With r2SCAN+U+V (U and V by linear response), we obtain for InCrO₃ (indium chromium oxide) [#161] (element: Cr) a r2SCAN+U+V band gap of 3.21 eV.